formula, space group, method, mean Bader charge on magnesium atoms [e], mean Bader charge on hafnium atoms [e], mean Bader charge on zirconium atoms [e], mean Bader charge on nitrogen atoms [e]
MgHfZr2N4, P2/m, r2SCAN, 1.73, 2.20, 2.06, -2.01